compound  space group  theory  result
barium antimonide (BaSb2)  P2_1/m  DFT (PBE)  cell volume V 219.0 Å³; number of formula units Z 2
Cs2RbPuF6  Fm-3m  r2SCAN+U  cell volume V (Z = 4) 959.6 Å³
VNbO2Se2  Cmmm  MACE-MPA-0 (machine-learned potential)  cell volume V (Z = 2) 204.5 Å³
Mg3Y3RhAgAu  P-6  DFT (PBEsol)  cell volume V 195.4 Å³; number of formula units Z 1